First-principles data

| compound | space group | method | remark | result |
|---|---|---|---|---|
| Tl4SiO4 | I41/a | HSE06 | - | volume of the unit cell 895.7 Å³; number of atoms in the cell 36 |
| NaLi₂MnP₂ | #122 | r²SCAN | - | volume of the unit cell (24 atoms) 436.8 Å³ |
| SrCaB₄C₄ | #97 | r²SCANh | - | volume of the unit cell 225.4 Å³; number of formula units Z 2 |
| La2NiGe | P21/m | r²SCAN | - | volume of the unit cell 205.2 Å³; number of atoms in the cell 8 |
| Au | #229 | r²SCAN | - | volume of the unit cell (2 atoms) 35.13 Å³ |
| SrGeS₂ | #4 | r²SCAN | - | volume of the unit cell (Z = 4) 387.0 Å³; volume per atom 24.19 Å³ |
| LuRu₂GeSi | #42 | r²SCAN | - | volume of the unit cell (20 atoms) 332.8 Å³; volume per atom 16.64 Å³ |
| spinel CdCr₂S₄ | - | PBE | - | volume of the unit cell (56 atoms) 1096 Å³; volume per atom 19.57 Å³ |
| Al5Sn | Cmmm | r²SCAN | - | volume of the unit cell (Z = 2) 213.7 Å³ |
| GaAl2B2P3N2 | Imm2 | PBEsol | - | volume of the unit cell 257.1 Å³; number of formula units Z 2 |
| CaRh₂IrC | #123 | r²SCAN | - | volume of the unit cell (5 atoms) 71.10 Å³ |
| AgMnCrTe₄ | #74 | PBE | - | volume of the unit cell 765.0 Å³; number of formula units Z 4 |
| BiOI | C2/m | r²SCAN+D4 | - | volume of the unit cell (Z = 4) 328.1 Å³ |
| Nb4Mo3Co2 | P-3m1 | PBEsol | - | volume of the unit cell 137.2 Å³; number of formula units Z 1; volume per atom 15.24 Å³ |
| Mg₂FeH₆ | #225 | r²SCAN | - | volume of the unit cell 257.0 Å³; number of atoms in the cell 36; volume per atom 7.140 Å³ |
| Sr₂NiPdN | #123 | r²SCAN | - | volume of the unit cell (5 atoms) 101.2 Å³; volume per atom 20.24 Å³ |
| YCr4Cu3O12 | Im-3 | r²SCAN | doubtful | volume of the unit cell (Z = 2) 380.2 Å³ |
| MnPb | #198 | PET-OMat-S (machine-learned potential) | - | volume of the unit cell 171.1 Å³; number of formula units Z 4 |
| Ti₃NbSi₂ | #42 | mBEEF | - | volume of the unit cell 370.2 Å³; number of formula units Z 4 |
| spinel HgAl₂S₄ | - | PBEsol | - | volume of the unit cell 1085 Å³; number of formula units Z 8 |
| RbCdSbF₆ | #149 | PBEsol | - | volume of the unit cell (9 atoms) 182.2 Å³; volume per atom 20.25 Å³ |
| Nb₃In₂C | #213 | r²SCAN | - | volume of the unit cell (24 atoms) 393.4 Å³ |
| CoAg₂Cu₂ | #69 | r²SCAN | - | volume of the unit cell 276.8 Å³; number of atoms in the cell 20 |
| La₃BiO₆ | #148 | r²SCAN | - | volume of the unit cell (hexagonal axes) 1088 Å³; number of atoms in the cell 60 |
| Li₂Ba₂Ge₃ | #63 | PBE | - | volume of the unit cell 741.7 Å³; number of formula units Z 4; volume per atom 26.49 Å³ |
| SrSiSn₃ | #42 | PBEsol | - | volume of the unit cell (Z = 4) 550.9 Å³ |
| D022 TaAl₃ | - | PBE | - | volume of the unit cell 127.9 Å³; number of formula units Z 2; volume per atom 15.98 Å³ |
| monoclinic GeO2 | P21/c | r²SCAN | - | volume of the unit cell 165.2 Å³; number of atoms in the cell 18 |
| Sc₄SiS₃ | #139 | r²SCAN | - | volume of the unit cell 294.7 Å³; number of formula units Z 2 |
| Fe₆SnSi | #123 | r²SCAN | - | volume of the unit cell 101.1 Å³; number of formula units Z 1 |
| Ti₁₀B₃C₃Si₄ | #10 | PBEsol | - | volume of the unit cell (20 atoms) 252.1 Å³ |
| Ta₆TeSe₂ | #12 | r²SCAN+rVV10 | - | volume of the unit cell 722.5 Å³; number of atoms in the cell 36; volume per atom 20.07 Å³ |